r2SCAN with HSE06 band edges run on monoclinic La2Si2O7 (C2/m, no. 12), Mg substitutional on La (remark: further charges may be stable) finished: unpaired electron count at charge 0 = 1, unpaired electron count at charge -1 = 0.00